Simulation summary

Task: estimate the PBEsol+DMFT at 600 K with a fixed double counting result for GdCoGa5 (P4/mmm).
Answer: magnetic-ion character at the poorer band edge in DMFT, set to 0 if gapless or if a wide band determines the gap 0.00 % and electronic heat capacity coefficient by DMFT 4.76 mJ/(mol K²)